Calculated properties

With r2SCAN, we obtain for orthorhombic AsSTb (#62) a Re(ε) at 633 nm of 3.0 and an optical dielectric constant (imaginary part, 633 nm) of 19. Calculations on cubic Co4ScSn (#216) with r2SCAN yield a Re(ε) at 633 nm of -8.5 and an optical dielectric constant (imaginary part, 633 nm) of 42. With r2SCAN, we obtain for tetragonal Al4Nb2Zr (#139) a Re(ε) at 633 nm of 3.6 and an optical dielectric constant (imaginary part, 633 nm) of 18. With r2SCAN, we obtain for hexagonal As3Sn3Y10 (#189) a Re(ε) at 633 nm of 5.3 and an optical dielectric constant (imaginary part, 633 nm) of 16. With r2SCAN, we obtain for Zr3Zn4Se (I4/mcm) a Re(ε) at 633 nm of -1.2 and an optical dielectric constant (imaginary part, 633 nm) of 22. Calculations on tetragonal BiCu2Sc2 (#127) with r2SCAN yield a Re(ε) at 633 nm of 7.1 and an optical dielectric constant (imaginary part, 633 nm) of 22. With r2SCAN, we obtain for rhombohedral AgNTi2 (#166) a Re(ε) at 633 nm of 3.1 and an optical dielectric constant (imaginary part, 633 nm) of 14. With r2SCAN, we obtain for tetragonal As3Ba2InPd4 (#115) a Re(ε) at 633 nm of -6.0 and an optical dielectric constant (imaginary part, 633 nm) of 10. Calculations on orthorhombic Cu5Mg3 (#65) with r2SCAN yield a Re(ε) at 633 nm of -9.5 and an optical dielectric constant (imaginary part, 633 nm) of 8.2. With r2SCAN, we obtain for orthorhombic Al2Ge3Sr3 (#63) a Re(ε) at 633 nm of 13 and an optical dielectric constant (imaginary part, 633 nm) of 14. Calculations on FeRh5Al4 (P4/mmm) with r2SCAN yield a Re(ε) at 633 nm of 4.2 and an optical dielectric constant (imaginary part, 633 nm) of 18. Calculations on Sc4Pt2Cu3 (P-3m1) with r2SCAN yield a Re(ε) at 633 nm of -7.6 and an optical dielectric constant (imaginary part, 633 nm) of 13. Calculations on hexagonal BaIr (#194) with r²SCAN+rVV10 yield a Re(ε) at 633 nm of 3.1 and an optical dielectric constant (imaginary part, 633 nm) of 9.9. Calculations on tetragonal Pd5Pt4 (#139) with r2SCAN yield a Re(ε) at 633 nm of -23 and an optical dielectric constant (imaginary part, 633 nm) of 17. With r2SCAN, we obtain for tetragonal InLa2Rh2 (#127) a Re(ε) at 633 nm of -2.9 and an optical dielectric constant (imaginary part, 633 nm) of 20. Calculations on PuOs2 (P63/mmc) with r2SCAN yield a Re(ε) at 633 nm of -1.1 and an optical dielectric constant (imaginary part, 633 nm) of 34.